Calculated properties

Q: What does r2SCAN+rVV10 give for the (100) surface of NaYMo2O8 [I-4]?
A: The surface energy γ is 1.12 J m⁻².

Task: estimate the r²SCAN result for the (001) surface of In4Nb7Mo5O24 [Cm] (remark: perhaps lowered by a distortion).
Answer: surface energy γ 0.13 J m⁻²

Q: What does r²SCAN give for a (101)-oriented surface of Ag3Cd2 [C2/m]?
A: The surface energy γ is 0.95 J m⁻².

Q: What does r²SCAN give for a (101)-oriented surface of CuSO4 [Pnma]?
A: The surface energy γ is 0.58 J m⁻².

Q: What does r²SCAN give for a (001)-oriented surface of Mg3Rh2Pd2Pb [P4/mmm]?
A: The surface energy γ is 0.95 J m⁻².

Q: What does r²SCAN give for a (10-10)-oriented surface of Zr6FeTe2 [P-62m] (terminated by Zr over Te)?
A: The surface energy γ is 1.13 J m⁻².

Q: What does r2SCAN+rVV10 give for a (10-10)-oriented surface of hexagonal antiperovskite Ba3SbN?
A: The surface energy γ is 0.56 J m⁻².

Task: estimate the r²SCAN result for a (10-11)-oriented surface of ordered Ba0.75Ca0.25Si2 [R32].
Answer: surface energy γ 0.80 J m⁻²

Task: estimate the r²SCAN result for a (150)-oriented surface of Hf2ZnN [Cmcm].
Answer: surface energy γ 1.75 J m⁻²

Q: What does r²SCAN give for a (121)-oriented surface of Ti2Ga2Al [P4/m]?
A: The surface energy γ is 1.59 J m⁻².

Task: estimate the r²SCAN result for a (100)-oriented surface of BaPdSi3 [I4mm] (terminated by BaPdSi3 over BaPdSi3).
Answer: surface energy γ 0.78 J m⁻²

Q: What does LDA give for a (100)-oriented surface of Ag3Sn [Imm2] (7.8 Å thick) (remark: doubtful: it includes the strain energy of another functional's geometry)?
A: The surface energy γ is 1.04 J m⁻².

Task: estimate the r²SCAN result for a (101)-oriented surface of PaRhAl5 [P4/mmm].
Answer: surface energy γ 1.86 J m⁻²

Task: estimate the r2SCAN+rVV10 result for a (101)-oriented surface of Cs10CrAs14O4I2 [P1] (nonmagnetic calculation) (remark: perhaps lowered by a distortion).
Answer: surface energy γ 0.20 J m⁻²

Q: What does r2SCAN+rVV10 give for a (001)-oriented surface of CuAlSnS4 [P4122]?
A: The surface energy γ is 0.68 J m⁻².

Task: estimate the PBEsol result for a (001)-oriented surface of Ti2Re [I4/mmm].
Answer: surface energy γ 1.65 J m⁻²

Task: estimate the PBEsol result for a (110)-oriented surface of YNi2Ga5 [Immm] (nonmagnetic calculation).
Answer: surface energy γ 1.31 J m⁻²

Q: What does r²SCAN give for the (100) surface of CuIn2PS2 [I-4m2] (ending in CuIn2PS2 over CuIn2PS2)?
A: The surface energy γ is 0.63 J m⁻².

Q: What does r²SCAN give for a (20-21)-oriented surface of NaNd3GeS7 [P63]?
A: The surface energy γ is 0.64 J m⁻².

Q: What does LDA give for a (10-10)-oriented surface of CsMgI3 [P63/mmc] (14.1 Å thick) (remark: doubtful: it includes the strain energy of another functional's geometry)?
A: The surface energy γ is 0.10 J m⁻².

Task: estimate the r²SCAN result for a (021)-oriented surface of CsHgAlSe3 [C2/c].
Answer: surface energy γ 0.21 J m⁻²

Q: What does r²SCAN give for the (20-1) surface of monoclinic Cr3Se4 [C2/m] (ending in Se over Cr)?
A: The surface energy γ is 0.36 J m⁻².

Task: estimate the r²SCAN result for the (010) surface of Ge2ON2 [Cmc21] (remark: may be polar).
Answer: surface energy γ 1.80 J m⁻²

Q: What does r2SCAN+rVV10 give for the (211) surface of Mg3Zr3N [Fd-3m]?
A: The surface energy γ is 1.51 J m⁻².

Q: What does r²SCAN give for a (101)-oriented surface of ZnGaAlTe4 [I-4]?
A: The surface energy γ is 0.36 J m⁻².

Q: What does r2SCAN+rVV10 give for the (30-4) surface of Al5As3S3 [P21] (remark: perhaps lowered by a distortion)?
A: The surface energy γ is 0.76 J m⁻².

Task: estimate the r²SCAN result for a (10-10)-oriented surface of hexagonal WO3 [P6/mmm] (terminated by a half-occupied layer of WO over 2 O).
Answer: surface energy γ 0.23 J m⁻²

Q: What does r²SCAN give for a (0001)-oriented surface of Ag3Al2C [P63/mmc]?
A: The surface energy γ is 0.80 J m⁻².

Q: What does HISS+SOC give for a (100)-oriented surface of Zn2NBr [Pna21] (12.4 Å thick) (remark: doubtful: it includes the strain energy of another functional's geometry)?
A: The surface energy γ is 0.71 J m⁻².

Q: What does vdW-DF3-opt1 give for a (110)-oriented surface of LaYAl2 [P4/mmm] (20.6 Å thick) (remark: doubtful: it includes the strain energy of another functional's geometry)?
A: The surface energy γ is 1.18 J m⁻².

Task: estimate the r²SCAN result for a (130)-oriented surface of Ca2Sc2O5 [Cmcm].
Answer: surface energy γ 1.06 J m⁻²

Task: estimate the r²SCAN result for a (100)-oriented surface of SrDy2O4 [Fd-3m].
Answer: surface energy γ 1.18 J m⁻²